Computed values

According to DFT-HSE06, the (1 0 0) face of Rb2GeB4O9 [P2_1] (outermost layer O (out of BO), subsurface B, O, O, BO, O, 2 O, BO, B (out of BO) and Rb3Ge2O2, from the bulk band edges) has a surface ionization energy of 7.37 eV. According to rev-vdW-DF2, NbS2H [R3m] has a volume of 14.9 Å³/atom. According to DFT-HSE06, AlWTi2 [P4/mmm] has a calculated band gap of 0.00 eV. According to DFT-HSE06, MoCs2TeF12 [P1] has a calculated band gap of 3.02 eV. At the DFT-r2SCAN level, CaSr4Si3 [I4/mcm] shows a bulk modulus of 36 GPa. At the DFT (LDA) level, In2Mg6N [Fm-3m] shows a calculated band gap of 0.00 eV. According to DFT-r2SCAN, HfZrNiCu [Amm2] has an energy of formation of -0.29 eV/atom. According to r2SCAN+rVV10 shifted to the HSE06 gap, SrSe2F10 [C2/c] has a refractive index at 589 nm (at 7° from a) of 1.59, a refractive index at 589 nm (along b) of 1.65 and a refractive index at 589 nm (nearly perpendicular to the ab plane) of 1.71. According to DFT-r2SCAN, the Mössbauer hyperfine parameters of 189Os in PdOsLu2 [P4/mmm] has an isomer shift against a source of ¹⁸⁹Ir (Os) of -0.80 mm/s. At the r2SCAN+rVV10 level, the (1 0 -2) face of C6H16Ag2Cl4N2 [P2_1/c] (outermost layer 2 H (out of 3 H), subsurface C, H (out of 3 H) and Cl, from the bulk band edges) shows a surface electron affinity of 2.74 eV. At the r2SCAN with HSE06 band edges level, the Si_B defect in BaZnBO3F [P-6] (growth conditions giving the lowest defect formation energy) shows a formation energy with Fermi level in mid gap of 2.49 eV. At the r2SCAN+U level, V2W2O11 [Cmm2] shows a net moment of 0.00 μB/atom. According to PBEsol+DMFT at 600 K with a fixed double counting, Zn2Ru3MnMo2 [Pn-3m] (double counting: fixed, bands: pbesol, kelvin: 600) has a magnetic ions' share of the states at the poorer edge of the gap by DMFT, taken as 0 if there is no gap or a wide band sets it of 0.00 %. According to DFT-r2SCAN, CaF2-type nickel disilicide has a bulk modulus of 162 GPa. At the PET-MAD-S 1.6 (machine-learned potential) level, SrRaSe2 [R-3m] shows a lowest optical phonon at the zone centre (negative if imaginary) of 70.72 cm⁻¹. At the PBEsol+DMFT level, Re substituting for Pd in orthorhombic PdSe2 [Pbca] (1 in 8) shows a largest lasting moment of a d shell in the paramagnet of 0.095 μB and a largest instantaneous moment of a d shell of 0.903 μB.